Computed values

At the r2SCAN+rVV10 level, KAmSiS4 (space group P2_1) shows a total spin moment per formula unit of 6.00 μB.

According to r2SCAN+D4, HoICl2 (space group C2/m) (remark: 4f moments left out) has a total spin moment per formula unit of 0.00 μB.